Simulation summary

compound & symmetry & functional & result \\
\hline
Na$_2$Cd$_2$AsP & P-4m2 & TPSS & unit cell volume 139.4 Å³; number of formula units Z 1 \\
Cs$_3$Ni$_2$Cl$_8$ & C2 & r2SCAN+U+rVV10 & unit cell volume (26 atoms) 809.9 Å³ \\
Mg$_2$Zn$_2$S$_3$Se & Amm2 & DFT (PBE) & cell volume 359.5 Å³; number of formula units Z 2; volume per atom 22.47 Å³ \\
α-gallium(III) oxide & - & DFT (PBEsol) & unit-cell volume (hexagonal axes, Z = 6) 292.1 Å³ \\